r²SCAN+DMFT at 600 K with a fixed double counting, paramagnetic predicts that Pd13Se2 (P-1) has a calculated paramagnetic-phase band gap from dynamical mean-field theory of 0.0 eV, a mass renormalisation factor within DMFT of 1.10, a coefficient of the T-linear electronic heat capacity per formula unit in DMFT of 25.6 mJ/(mol K²), a maximum root-mean-square z component of the instantaneous local moment in DMFT of 0.69 μB and a largest long-lived local moment along one axis in paramagnetic DMFT of 0.07 μB.
r²SCAN+DMFT at 600 K with a fixed double counting, paramagnetic predicts that CoAl4 (Cmmm) has a calculated paramagnetic-phase band gap from dynamical mean-field theory of 0.0 eV, a mass renormalisation factor within DMFT of 1.07, a coefficient of the T-linear electronic heat capacity per formula unit in DMFT of 2.4 mJ/(mol K²), a maximum root-mean-square z component of the instantaneous local moment in DMFT of 1.25 μB and a largest long-lived local moment along one axis in paramagnetic DMFT of 0.00 μB.
PBEsol+DMFT at 600 K with a fixed double counting, paramagnetic predicts that Pd6B (C2/c) has a calculated paramagnetic-phase band gap from dynamical mean-field theory of 0.0 eV, a mass renormalisation factor within DMFT of 1.10, a coefficient of the T-linear electronic heat capacity per formula unit in DMFT of 5.2 mJ/(mol K²), a maximum root-mean-square z component of the instantaneous local moment in DMFT of 0.71 μB and a largest long-lived local moment along one axis in paramagnetic DMFT of 0.00 μB.
r²SCAN+DMFT at 600 K, paramagnetic gives Mo2O3 (P6322) (double counting: following, kelvin: 600) a calculated paramagnetic-phase band gap from dynamical mean-field theory of 0.0 eV, a mass renormalisation factor within DMFT of 1.32, a largest long-lived local moment along one axis in paramagnetic DMFT of 0.18 μB and a maximum root-mean-square z component of the instantaneous local moment in DMFT of 1.74 μB.
r²SCAN+DMFT at 600 K with a fixed double counting, paramagnetic gives MnFe2Al3 (P4/mmm) (double counting: fixed, bands: r2scan, kelvin: 600) a calculated paramagnetic-phase band gap from dynamical mean-field theory of 0.0 eV and a maximum root-mean-square z component of the instantaneous local moment in DMFT of 2.57 μB.
r²SCAN+DMFT at 600 K with a fixed double counting and no 4f levels on trivalent Ce, paramagnetic gives Ce3Ni6Ga5 (Immm) a calculated paramagnetic-phase band gap from dynamical mean-field theory of 0.0 eV, an instantaneous on-site magnetic moment m_inst (DMFT) of 1.001 μB, a mass renormalisation factor within DMFT of 1.17 and a long-lived local magnetic moment (DMFT) of 0.08 μB.
PBEsol+DMFT at 600 K with a fixed double counting, paramagnetic predicts that Ti3Fe3Ir3Ga2Ge (Imm2) (double counting: fixed, bands: pbesol, kelvin: 600) has a calculated paramagnetic-phase band gap from dynamical mean-field theory of 0.0 eV, a mass renormalisation factor within DMFT of 1.80, a coefficient of the T-linear electronic heat capacity per formula unit in DMFT of 37.3 mJ/(mol K²), a largest long-lived local moment along one axis in paramagnetic DMFT of 0.62 μB and a maximum root-mean-square z component of the instantaneous local moment in DMFT of 1.77 μB.
PBEsol+DMFT at 600 K with a fixed double counting, paramagnetic gives Ni2Pd3 (I4/mmm) (double counting: fixed, bands: pbesol, kelvin: 600) a calculated paramagnetic-phase band gap from dynamical mean-field theory of 0.0 eV, a mass renormalisation factor within DMFT of 2.07, a coefficient of the T-linear electronic heat capacity per formula unit in DMFT of 67.6 mJ/(mol K²), a largest long-lived local moment along one axis in paramagnetic DMFT of 0.62 μB and a maximum root-mean-square z component of the instantaneous local moment in DMFT of 1.08 μB.
r²SCAN+DMFT at 600 K with a fixed double counting, paramagnetic gives MgVCoPd5 (P4/mmm) (double counting: fixed, bands: r2scan, kelvin: 600) a calculated paramagnetic-phase band gap from dynamical mean-field theory of 0.0 eV and a largest long-lived local moment along one axis in paramagnetic DMFT of 0.93 μB.
r²SCAN+DMFT at 600 K with a fixed double counting, paramagnetic predicts that NiCu3 (Cmmm) has a calculated paramagnetic-phase band gap from dynamical mean-field theory of 0.0 eV and a mass renormalisation factor within DMFT of 1.44. Experiment gives Cu0.75Ni0.25 (alloy, Fm-3m) a band gap of 0 eV (metallic, no gap).
PBEsol+DMFT at 600 K with a fixed double counting, paramagnetic gives Fe3O4 (Cmcm) (double counting: fixed, bands: pbesol, kelvin: 600) a calculated paramagnetic-phase band gap from dynamical mean-field theory of 0.0 eV, a largest long-lived local moment along one axis in paramagnetic DMFT of 4.02 μB and a maximum root-mean-square z component of the instantaneous local moment in DMFT of 4.09 μB.
PBEsol+DMFT at 600 K with a fixed double counting, paramagnetic gives Fe2GaAl (Pmmm) a calculated paramagnetic-phase band gap from dynamical mean-field theory of 0.0 eV, a mass renormalisation factor within DMFT of 4.08, a coefficient of the T-linear electronic heat capacity per formula unit in DMFT of 76.8 mJ/(mol K²), a maximum root-mean-square z component of the instantaneous local moment in DMFT of 2.15 μB and a long-lived local magnetic moment (DMFT) of 1.54 μB.